DFT results

## HfLi2TeO6 (R3)
r2SCAN+rVV10 results
unit cell volume (hexagonal axes): 314.7 Å³
number of atoms in the cell: 30

## Pt5Cu4Zn (P4/mmm)
r²SCAN results
cell volume (10 atoms): 136.0 Å³
volume per atom: 13.60 Å³

## InPtTe4 (P2/m)
r2SCAN+rVV10 results
unit-cell volume: 163.1 Å³
number of atoms in the cell: 6

## Al14Ca12O33 (I-4)
PBE0 results
unit cell volume: 1717 Å³
number of atoms in the cell: 118